Calculated properties

MACE-MPA-0 (machine-learned potential) predicts that Cd2Zn5Se7 in R3m, #160 has a volume of the unit cell (hexagonal axes) of 1069 Å³ and a number of formula units Z of 3.